Formula & Symmetry & System & Functional & Remark & Result \\
\hline
Na2YVF8 & Cmmm, #65 & - & r²SCAN+U shifted to the HSE06 gap & - & static index of refraction (electronic only) 1.43; ion-clamped dielectric constant 2.04; real refractive index (589 nm) 1.44; birefringence in the long-wavelength limit 0.068; Δn at 589 nm 0.072; Abbe's number 80 \\
Na4F & R-3m, #166 & - & DFT-r2SCAN & - & bulk modulus B0 13 GPa \\
CdZn4Te4S & Imm2 & F on S's site & r²SCAN+rVV10 with HSE06 band edges & - & ZPL (e⁻ capture at q = 0) 1.09 eV; Franck–Condon relaxation energy on electron trapping by the 0 charge state 0.68 eV; mean phonon energy ħω for electron capture at q = 0 16 meV; Huang–Rhys factor (lower bound) for electron capture in the 0 charge state 42.8; classical electron capture barrier ΔEb (initial charge 0) 0.06 eV \\
Y3Ga2Sn2 & Immm, #71 & - & DFT-r2SCAN & - & real part ε1 of the complex permittivity for 633 nm light 9.4; absorptive part ε2 of the complex permittivity for 633 nm light 21 \\
1T-HfSe2 & P-3m1 & - & r²SCAN+rVV10 & - & bulk modulus B0 35 GPa \\
La2CuZnSi2 & P-6m2, #187 & - & AM05 & doubtful: it includes the strain energy of another functional's geometry & formation energy from the elements -0.63 eV/atom \\
La2ScRh4P3 & P-4m2, #115 & - & DFT-r2SCAN & - & wavelength of the reflectance dip 520 nm; dip reflectivity R_dip 43 % \\
NiSiF6 & R-3, #148 & - & GW (G0W0 from r²SCAN) & - & theoretical minimum direct band gap 8.91 eV; theoretical fundamental gap including spin–orbit effects 8.87 eV; VBM splitting between the two spin channels 0.96 eV; CBM splitting between the two spin channels 0.59 eV; VBM quasiparticle weight Z 0.77; Z factor at the conduction band edge 0.76 \\